tetragonal CaPt<sub>5</sub>P (P4/mmm, tetragonal)
functional: r²SCAN
electric field gradient V<sub>zz</sub> at Ca: -0.16 ×10²¹ V/m²
(V<sub>xx</sub> − V<sub>yy</sub>)/V<sub>zz</sub> at the Ca site: 0.00
Ca quadrupolar coupling magnitude: 0.161 MHz
position of the highest-frequency peak in the calcium NQR spectrum: 0.034 MHz
electric field gradient V<sub>zz</sub> at P: 1.35 ×10²¹ V/m²
(V<sub>xx</sub> − V<sub>yy</sub>)/V<sub>zz</sub> at the P site: 0.00